When Rh6NaGe4 (No. 187) is calculated with r²SCAN, the cell volume (Z = 1) is 167.9 Å³.

We ran r²SCAN on Nb2TiMg (No. 72) and found that its cell volume (128 atoms) is 2424 Å³.